DFT results

compound, symmetry, theory, energy of mixing from Co3Ge and Co3Si in the Pm-3m structure [meV/atom], Poisson's ratio (Hill average), longitudinal speed of sound in a polycrystal [km/s], transverse speed of sound in a polycrystal [km/s], elastic Debye temperature [K]
Co6SiGe, Fm-3m, GGA-PBEsol, 5.514, 0.289, 6.759, 3.683, 559.6